First-principles data

We ran r2SCAN meta-GGA on NiPt2 [Pnma] and found that its field gradient Vzz (Ni) is 3.73 ×10²¹ V/m², its quadrupole coupling size (Ni) is 14.6 MHz and its highest NQR line (Ni) is 7.33 MHz.
We ran r2SCAN meta-GGA on Cs2Au3H6 [C2/m, No. 12] and found that its states at Fermi level with spin-orbit coupling is 0.04 per eV per atom.
We ran r2SCAN meta-GGA on Pd4PtSn [Cmmm, No. 65] and found that its unscreened plasma energy of free electrons is 4.49 eV, its least unscreened plasma energy over polarisations is 3.33 eV, its lowest plasmon is 21.55 eV, its plasmonic quality −ε1/ε2 at 633 nm is 0.42, its sunlight absorbed by an opaque piece is 35 % and its daylight through a 10 nm film is 23 %.
We ran r2SCAN meta-GGA on Y2Pt2Cu [Immm, No. 71] and found that its width of hyperbolic range is 0.00 eV and its mean interband ε2 from 800 to 2500 nm is 32.
We ran r2SCAN meta-GGA on Ga2HfTaN5 [Pmc21, No. 26] and found that its formation energy is -1.09 eV per atom.
When K4NiSb2S8 [P-1, No. 2] is calculated with HSE06 hybrid DFT, the density is 2.652 g/cm³, the mean distance to the nearest neighbour is 2.538 Å, the lattice constant a is 6.664 Å, the lattice constant b is 7.168 Å, the lattice constant c is 9.557 Å and the mean distance from the Sb site to its 4 nearest neighbours is 2.334 Å.
We ran r2SCAN+rVV10 on amorphous Hf16.3Ti10.1Lu8.3O65.3 (remark: a learned potential made the glass) and found that its Cahill-Pohl minimum thermal conductivity at 300 K is 0.93 W/(m K), its Cahill-Pohl minimum thermal conductivity at high temperature is 1.0 W/(m K), its longitudinal speed of sound is 4.83 km/s and its transverse speed of sound is 2.53 km/s.
We ran r2SCAN+rVV10 on Gd2Cl5 [P21/m] and found that its mean Bader basin volume (Gd) is 17.6 Å³ and its mean Bader basin volume (Cl) is 27.3 Å³.
We ran r2SCAN meta-GGA on HfTi3C4 [Pm-3m, No. 221] and found that its rms displacement along one axis at 298 K (Hf) is 0.042 Å, its rms displacement along one axis at 298 K (Ti) is 0.052 Å and its rms displacement along one axis at 298 K (C) is 0.058 Å.
When C16H28Cl2Pt [P-1, No. 2] is calculated with r2SCAN+rVV10, the hole mass (along a) is 8.5 m_e.
We ran PET-OMAD-S+D3(BJ) (machine-learned potential) on Rb2NaInI4 [P2/m] and found that its formation energy is -1.41 eV per atom.
When MnAuPaO6 [P42nm] is calculated with r2SCAN+U shifted to the HSE06 gap, the calculated onset above band gap is 0.01 eV, the direct absorption at 589 nm is 7.2 per μm and the efficiency of an ideal solar cell 0.5 μm thick by direct absorption is 33.2 %.